Formula; Symmetry; Theory; Bulk modulus [GPa]
SrLa2Fe6Si6; I4/mmm; DFT-r2SCAN; 76.9
strontium tantalum oxynitride; Pmc21; DFT-r2SCAN; 161
RbTl2Ga3F12; R-3m; DFT-r2SCAN; 32.0